Simulation summary

We ran HSE06 on Ag2ZnSiTe4 (I-42m) and found that its volume of the conventional unit cell is 483.1 Å³, its number of atoms in the cell is 16 and its volume per atom is 30.19 Å³. We ran TM on TiRuIrGa (F-43m) and found that its volume of the conventional unit cell is 222.8 Å³ and its number of formula units Z is 4.